Simulation summary

SrAgSF (P4/nmm, No. 129) by DFT-r2SCAN → electron Fröhlich coupling constant 2.45, polaron binding energy for electrons 67 meV, electron polaron mass 0.62 m_e, hole Fröhlich coupling constant 4.95, h⁺ polaron binding energy 146 meV, averaged LO-phonon energy ELO 26 meV
CaNb2O3(PO4)2 (C2/c, No. 15) by DFT-r2SCAN → electron Fröhlich coupling constant 5.04, polaron binding energy for electrons 452 meV, hole Fröhlich coupling constant 6.03, averaged LO-phonon energy ELO 83 meV
Sr3GeO5 (I4cm, No. 108) by DFT-r2SCAN → electron Fröhlich coupling constant 2.75, polaron binding energy for electrons 135 meV, electron polaron mass 0.72 m_e, averaged LO-phonon energy ELO 47 meV
RhV3O9 (C2/c, No. 15) by DFT-r2SCAN → electron Fröhlich coupling constant 0.977, polaron binding energy for electrons 91 meV, electron polaron mass 1.5 m_e, averaged LO-phonon energy ELO 92 meV
BaBi2F12 (P-1, No. 2) by r2SCAN+rVV10 and r2SCAN → electron Fröhlich coupling constant 5.37, polaron binding energy for electrons 181 meV, electron polaron mass 4.5 m_e, averaged LO-phonon energy ELO 31 meV
CaMg2Sb2 (P-3m1) by r2SCAN+rVV10 and r2SCAN → electron Fröhlich coupling constant 0.633, polaron binding energy for electrons 18 meV, electron polaron mass 0.36 m_e, hole Fröhlich coupling constant 0.552, h⁺ polaron binding energy 16 meV, effective mass of the hole polaron 0.30 m_e
P2Se3 (diphosphorus triselenide) (P21/c, No. 14) by r2SCAN+rVV10 and r2SCAN → electron Fröhlich coupling constant 0.400, polaron binding energy for electrons 11 meV, hole Fröhlich coupling constant 0.495, h⁺ polaron binding energy 13 meV, averaged LO-phonon energy ELO 27 meV
formicaite (calcium formate) by r2SCAN+rVV10 and r2SCAN → electron Fröhlich coupling constant 12.4, hole Fröhlich coupling constant 21.3, averaged LO-phonon energy ELO 34 meV
BaSrMgSbP (Cmc21, No. 36) by r2SCAN+rVV10 and r2SCAN → electron Fröhlich coupling constant 0.922, polaron binding energy for electrons 23 meV, electron polaron mass 0.44 m_e, hole Fröhlich coupling constant 1.09, h⁺ polaron binding energy 27 meV, effective mass of the hole polaron 0.60 m_e
BaIn2Te4 (I422) by r2SCAN+rVV10 and r2SCAN → electron Fröhlich coupling constant 0.677, polaron binding energy for electrons 12 meV, electron polaron mass 0.28 m_e, hole Fröhlich coupling constant 1.02, h⁺ polaron binding energy 17 meV, effective mass of the hole polaron 0.46 m_e
β-tellurium dioxide (Pbca, No. 61) by r2SCAN+rVV10 and r2SCAN → electron Fröhlich coupling constant 1.77, polaron binding energy for electrons 101 meV, electron polaron mass 0.72 m_e, hole Fröhlich coupling constant 2.39, h⁺ polaron binding energy 140 meV, effective mass of the hole polaron 1.7 m_e
AgGaGeO4 (I-4, No. 82) by DFT-r2SCAN → electron Fröhlich coupling constant 1.66, polaron binding energy for electrons 84 meV, electron polaron mass 0.46 m_e, hole Fröhlich coupling constant 5.91, averaged LO-phonon energy ELO 50 meV
Hf2(CN2)N2 (P-3m1) by DFT-r2SCAN → electron Fröhlich coupling constant 1.65, polaron binding energy for electrons 111 meV, electron polaron mass 1.3 m_e, hole Fröhlich coupling constant 2.27, h⁺ polaron binding energy 148 meV, effective mass of the hole polaron 2.3 m_e
Na2NiH6 (Fm-3m, No. 225) by DFT-r2SCAN → electron Fröhlich coupling constant 2.39, polaron binding energy for electrons 101 meV, electron polaron mass 0.85 m_e, hole Fröhlich coupling constant 4.28, h⁺ polaron binding energy 186 meV
Cu2Al2TeSe3 (C2) by DFT-r2SCAN → electron Fröhlich coupling constant 0.212, polaron binding energy for electrons 8.3 meV, electron polaron mass 0.17 m_e, hole Fröhlich coupling constant 0.407, h⁺ polaron binding energy 16 meV, averaged LO-phonon energy ELO 39 meV
Hf3SiO8 (I-42m, No. 121) by DFT-r2SCAN → electron Fröhlich coupling constant 3.35, polaron binding energy for electrons 244 meV, electron polaron mass 3.6 m_e, hole Fröhlich coupling constant 4.21, h⁺ polaron binding energy 311 meV, effective mass of the hole polaron 7.4 m_e
BiGa3(BO3)4 (R32, No. 155) by DFT-r2SCAN → electron Fröhlich coupling constant 3.40, polaron binding energy for electrons 215 meV, electron polaron mass 2.4 m_e, hole Fröhlich coupling constant 4.80, h⁺ polaron binding energy 305 meV, averaged LO-phonon energy ELO 61 meV
AgScW2O8 (C2/c) by DFT-r2SCAN → electron Fröhlich coupling constant 2.65, polaron binding energy for electrons 199 meV, averaged LO-phonon energy ELO 72 meV
Ba8Bi4O17 (P1, No. 1) by DFT-r2SCAN → electron Fröhlich coupling constant 2.91, polaron binding energy for electrons 132 meV, hole Fröhlich coupling constant 3.28, h⁺ polaron binding energy 150 meV, averaged LO-phonon energy ELO 44 meV
Sr2CoNbO6 (Fm-3m) by r2SCAN+U → electron Fröhlich coupling constant 1.80, polaron binding energy for electrons 135 meV, hole Fröhlich coupling constant 3.85, h⁺ polaron binding energy 297 meV
Sc2(TeO3)3 (scandium tellurite) (P21/c, No. 14) by DFT-r2SCAN → electron Fröhlich coupling constant 6.89, averaged LO-phonon energy ELO 56 meV
BaSeF (C2/m) by r2SCAN+rVV10 and r2SCAN → electron Fröhlich coupling constant 4.57, polaron binding energy for electrons 137 meV, electron polaron mass 6.6 m_e, hole Fröhlich coupling constant 5.36, h⁺ polaron binding energy 163 meV, averaged LO-phonon energy ELO 28 meV
Y2SiO5 (P21/c) by DFT-r2SCAN → electron Fröhlich coupling constant 3.73, polaron binding energy for electrons 260 meV, electron polaron mass 3.4 m_e, hole Fröhlich coupling constant 6.62, averaged LO-phonon energy ELO 66 meV
Ba2Cu2ThS5 (C2/m, No. 12) by DFT-r2SCAN → electron Fröhlich coupling constant 1.59, polaron binding energy for electrons 45 meV, electron polaron mass 0.82 m_e, hole Fröhlich coupling constant 2.11, h⁺ polaron binding energy 60 meV